Simulation summary

Formula  Symmetry  Method  Remark  Excess enthalpy over a mechanical mixture of Pnma GeSe and Pnma GeS [meV per atom]
Ge<sub>2</sub>SeS  Pmc2<sub>1</sub>, No. 26  PET-OMAD-S (machine-learned potential)  doubtful: it includes the strain energy of another functional's geometry  5.242